First-principles data

[r2SCAN+rVV10] 4H-NbSe₂ in P6̄m2, hexagonal (remark: the magnetic order is undecided): highest magnetic moment on any atom = 0.55 μB, μ_0M = 0.15 T, abs((N_↑ − N_↓)/(N_↑ + N_↓)) at E_F = 64 %, ferromagnetic stabilization energy relative to the lowest competing magnetic order = 2 meV per magnetic atom
[r2SCAN] Zr₄CN in Imma, orthorhombic (remark: the magnetic order is undecided): highest magnetic moment on any atom = 0.04 μB, μ_0M = 0.05 T, abs((N_↑ − N_↓)/(N_↑ + N_↓)) at E_F = 34 %, ferromagnetic stabilization energy relative to the lowest competing magnetic order = 4 meV per magnetic atom
[r2SCAN] InIrO in P-1 (remark: the magnetic order is undecided): highest magnetic moment on any atom = 0.26 μB, μ_0M = 0.01 T, abs((N_↑ − N_↓)/(N_↑ + N_↓)) at E_F = 4 %, ferromagnetic stabilization energy relative to the lowest competing magnetic order = 0.0 meV per magnetic atom
[r2SCAN] Fe₃Ni₁₃ in P4/mmm, tetragonal: highest magnetic moment on any atom = 3.18 μB, μ_0M = 1.25 T, abs((N_↑ − N_↓)/(N_↑ + N_↓)) at E_F = 63 %, ferromagnetic stabilization energy relative to the lowest competing magnetic order = 17 meV per magnetic atom